First-principles data

Compound  Space group  System  Method  Result  experiment
Ca₂AuGe  P2₁/m  -  DFT (r2SCAN)  energy above the hull (EAH) 50 meV per atom; cohesive energy E_c 3.62 eV per atom; electronic density of states at the Fermi level N(E_F) 0.46 per eV per atom; unrenormalized Sommerfeld coefficient γ_0 4.36 mJ/(mol K²); density 5.76 g/cm^3; formation energy E_f calculated with spin–orbit coupling (SOC) -0.763 eV per atom  -
HfCo₃  Pm-3m  cell parameters taken from HfIr₃  PBEsol+DMFT  Sommerfeld parameter γ 62.88 mJ/(mol K²)  -
TeO2  Pca21  -  harmonic phonons in HSE06+D3 (as a correction to r2SCAN+rVV10's)  upper-to-lower edge frequency ratio of the lowest phonon band gap (HSE06, 1 if no gap) 1.17; zero-point vibrational energy calculated with HSE06 63.4 meV per atom; lattice vibrational entropy at 298 K from HSE06 harmonic phonons 66.3 J/(mol K); harmonic vibrational specific heat C_v at T = 298 K calculated with HSE06 58.2 J/(mol K)  TeO2 (P41212): standard entropy 69.89 J/(mol K) (298 K), heat capacity 15.89 cal/(mol K) (298 K)
CsB₄O₆  R-3  -  r2SCAN, quasi-harmonic to first order, at constant pressure, with the electrons' part, if any  r2SCAN isobaric heat capacity at room temperature 152 J/(mol K)  -
Mo₃Al₂C  P4₁32  temperature: 300  self-consistent phonons (a learned potential corrected by r2SCAN, on DFT's structure as the potential relaxed it when warm)  vibrational entropy at room temperature from SCPH with an r2SCAN-corrected machine-learning potential 148.8 J/(mol K); anharmonicity score at room temperature for classical nuclei from SCPH with an r²SCAN-corrected ML potential 0.25  -
Zn₂MnTa₂O₈  C2/c  -  r2SCAN+U  isochoric molar heat capacity at 50 K 44 J/(mol K); isochoric molar heat capacity at 100 K 112 J/(mol K); isochoric molar heat capacity at 200 K 203 J/(mol K); isochoric molar heat capacity at 298 K 251 J/(mol K); isochoric molar heat capacity at 600 K 302 J/(mol K); isochoric molar heat capacity at 1000 K 316 J/(mol K)  -
MnGeTeO6  P-31c  -  r2SCAN+U  isochoric molar heat capacity at 50 K 18.9 J/(mol K); isochoric molar heat capacity at 100 K 57.6 J/(mol K); isochoric molar heat capacity at 200 K 121.5 J/(mol K); isochoric molar heat capacity at 298 K 161.1 J/(mol K); isochoric molar heat capacity at 600 K 204.3 J/(mol K); isochoric molar heat capacity at 1000 K 216.9 J/(mol K)  -
Lu₂UO₆  P4₂/mnm  -  r2SCAN, harmonic, at constant volume  r2SCAN harmonic phonon heat capacity at 298 K 180.9 J/(mol K)  -